Simulation summary

According to GGA-PBEsol, rhombohedral Cd2AlBiO6 (space group R3) has a computed VBM–CBM gap of 0.30 eV.